DFT results

We ran HSE on AgMn₂Te₄ in Fd-3m, cubic and found that its calculated band gap is 0.0 eV.

When CoAu2Sn2 in P3m1 is calculated with GGA-PBEsol, the elastic constant C33 is 125.0 GPa, the elastic constant C44 is 39.85 GPa, the Poisson's ratio (Hill average) is 0.395, the longitudinal speed of sound in a polycrystal is 3.507 km/s, the transverse speed of sound in a polycrystal is 1.460 km/s and the elastic Debye temperature is 184.3 K.

When K3BiCl6 in P21/c is calculated with r2SCAN + spin-orbit coupling, the valence spin splitting is 0.00 meV, the valence spin splitting coefficient α is 0.00 eV Å, the conduction spin splitting is 0.00 meV and the conduction spin splitting coefficient α is 0.00 eV Å.

We ran r²SCAN on Hf₄Pd₄TlInSb₂ in I-4, tetragonal and found that its formation energy is -0.7 eV per atom.

We ran GGA-PBEsol on Rb₃K₂LiAs₂ in R-3m, rhombohedral and found that its elastic constant C33 is 34.50 GPa, its elastic constant C44 is 3.96 GPa, its Poisson's ratio (Hill average) is 0.288, its longitudinal speed of sound in a polycrystal is 2.830 km/s, its transverse speed of sound in a polycrystal is 1.545 km/s and its elastic Debye temperature is 159.2 K.

When a film of ZrO₂(100) (P4₂/nmc) on SrMnO₃(100) (Pm-3m) is calculated with r2SCAN+rVV10, the work of separation is 2.22 J/m², the shortest distance across is 1.91 Å and the interface dipole is -1.59 eV.

When NdMnO₃ in Pnma, orthorhombic is calculated with r2SCAN+U, the mean Bader basin volume (Nd) is 15.8 Å³, the mean Bader basin volume (Mn) is 7.7 Å³ and the mean Bader basin volume (O) is 12.3 Å³.

When HfNbRuCu in Pmmm, orthorhombic is calculated with WC, the density of states within about 0.2 eV of the Fermi level is 0.619 states/eV per atom, the mean Fermi velocity is 4.515 10⁵ m/s, the Drude plasma energy (mean over directions) is 4.959 eV and the resistivity times mean free path, ρλ (mean over directions) is 10.55 10⁻¹⁶ Ω m².

When InZr₄S₈ in R-3m, rhombohedral is calculated with r2SCAN+rVV10, the field gradient Vzz (In) is -2.97 ×10²¹ V/m², the field gradient's asymmetry (In) is 0.00, the quadrupole coupling size (In) is 55.4 MHz and the highest NQR line (In) is 9.23 MHz.

When ScTaSi2O8 in I-4m2 (at 300 K) is calculated with r²SCAN, the lattice thermal conductivity (a) is 15 W/(m K), the lattice thermal conductivity (b) is 15 W/(m K) and the lattice thermal conductivity (c) is 17 W/(m K).

We ran LDA on TiPt₂Cu in I4/mmm, tetragonal and found that its density of states within about 0.2 eV of the Fermi level is 0.420 states/eV per atom and its mean Fermi velocity is 5.098 10⁵ m/s.

We ran r²SCAN on ScMn₅Al₇ in Imm2, orthorhombic and found that its states at the Fermi level per eV per atom of its element (Sc 3d) is 0.58, its states at the Fermi level per eV per atom of its element (Mn 3d) is 0.80 and its states at the Fermi level per eV per atom of its element (Al 3p) is 0.20.

We ran r2SCAN+rVV10 on V_P⁰ in AuPS₄ in P-1, triclinic (P-rich chemical potentials) (remark: ends as S on P's site beside a vacancy of S) and found that its formation energy is 3.0 eV.

We ran r2SCAN+rVV10 on Ba₂Rh₂GeSi in P4mm, tetragonal and found that its energy above hull is 0.0 meV/atom, its cohesive energy is 4.96 eV/atom and its density is 5.77 g/cm³.

We ran r²SCAN on BaAs₂O₆ in P-31m, trigonal and found that its shear modulus is 59 GPa and its Young's modulus is 151 GPa.

When Al₃OF₇ in R3, rhombohedral is calculated with r²SCAN, the volume is 10 Å³ per atom.

We ran r²SCAN on Ti₂Si in P-62m, hexagonal and found that its shear modulus is 88.7 GPa, its Young's modulus is 222 GPa, its Poisson ratio is 0.25, its density is 4.38 g/cm³, its hydrostatic bulk modulus is 146 GPa and its universal anisotropy index is 0.26.

We ran HSE06 + spin-orbit coupling on Cu2SiSe3 in Cmc21 and found that its undoped Seebeck coefficient (a, 900 K) is -465 μV/K, its undoped Seebeck coefficient (b, 900 K) is -213 μV/K and its undoped Seebeck coefficient (c, 900 K) is -404 μV/K.

We ran r²SCAN on TiCo2Sn2 in Pmmn and found that its magnetisation is 0.096 T and its spin polarisation at Fermi level is 23 %.

We ran r2SCAN+rVV10 on Ga2Sn2Se5 in Pna21 and found that its nearest neighbours (Ga–Se) is 2.37 Å and its nearest neighbours (Sn–Se) is 2.76 Å.

We ran r²SCAN on BaPd₂SnSb in P2₁/m, monoclinic and found that its states at Fermi level with spin-orbit coupling is 0.51 per eV per atom.

When Ta₆W₅Ga in Immm, orthorhombic is calculated with r²SCAN, the field gradient Vzz (Ga) is 0.87 ×10²¹ V/m², the field gradient's asymmetry (Ga) is 0.81, the quadrupole coupling size (Ga) is 3.60 MHz and the highest NQR line (Ga) is 1.99 MHz.

We ran r2SCAN+U on CaCr₂O₄ in Pmmn, orthorhombic and found that its distance to the next valence band of its spin is 0.00 eV.

When MgMnSnO4 in Imma (at 300 K) is calculated with r2SCAN+U, the lattice thermal conductivity (a) is 16 W/(m K), the lattice thermal conductivity (b) is 20 W/(m K) and the lattice thermal conductivity (c) is 16 W/(m K).